{"compound": "tetragonal Ag2CdTiS4", "space_group": "I-42m, #121", "method": "r2SCAN meta-GGA", "E above hull [meV/atom]": 27, "cohesive energy [eV per atom]": 3.70, "crystal density [g cm⁻³]": 4.49}
{"compound": "triclinic Ba2As6O11", "space_group": "P1, #1", "method": "r2SCAN meta-GGA", "E above hull [meV/atom]": 0.0, "cohesive energy [eV per atom]": 4.56, "crystal density [g cm⁻³]": 4.65}
{"compound": "BaSrTi2N4", "space_group": "P4mm", "method": "r2SCAN meta-GGA", "E above hull [meV/atom]": 14, "cohesive energy [eV per atom]": 5.60, "crystal density [g cm⁻³]": 5.12}
{"compound": "trigonal RbScSnI6", "space_group": "P312, #149", "method": "r²SCAN+rVV10", "E above hull [meV/atom]": 42, "cohesive energy [eV per atom]": 3.08, "crystal density [g cm⁻³]": 4.17, "ΔEf with SOC [eV per atom]": -1.150}